compound & symmetry & case & method & dimensionless figure of merit at 600 K, optimized over hole concentration, with the phonon thermal conductivity scaled from 300 K \\
\hline
Al2GaN3 & Cmc2_1, No. 36 & temperature: 300 & derived from AMSET without the carriers' screening of phonons (r²SCAN's bands fitted to HSE06's, with spin-orbit coupling), and from the phonons' Boltzmann equation (r²SCAN) & 0.0102 \\
Y2CaTe4 & P2/m, No. 10 & - & derived from AMSET without the carriers' screening of phonons (r²SCAN's bands fitted to HSE06's, with spin-orbit coupling), and from the phonons' Boltzmann equation (r²SCAN+rVV10) & 0.171 \\
Ga5CsTe8 & I-4m2, No. 119 & temperature: 300 & derived from AMSET without the carriers' screening of phonons (r²SCAN's bands fitted to HSE06's, with spin-orbit coupling), and from the phonons' Boltzmann equation (r²SCAN+rVV10) & 0.52 \\
Ca5Sb2Te2 & Cmce, No. 64 & - & derived from AMSET without the carriers' screening of phonons (r²SCAN's bands fitted to HSE06's, with spin-orbit coupling), and from the phonons' Boltzmann equation (r²SCAN+rVV10) & 0.28 \\
ordered Mg0.5Cd0.5Te0.5Se0.5 & R3m, No. 160 & - & derived from AMSET without the carriers' screening of phonons (r²SCAN's bands fitted to HSE06's, with spin-orbit coupling), and from the phonons' Boltzmann equation (r²SCAN+rVV10) & 0.129 \\